stibioclaudetite (SbAsO3), (0 1 0) slab, AsO termination above SbO | r²SCAN+rVV10 | cleavage energy 25.0 meV/Å² | tensile surface stress averaged over directions 0.0 N/m
C6H4Cl2CuN2S (space group P21/m, no. 11), (0 0 1) slab, 2 H termination above a half layer of C and C2H2 | r²SCAN+rVV10 | cleavage energy 18.2 meV/Å² | tensile surface stress averaged over directions 0.0 N/m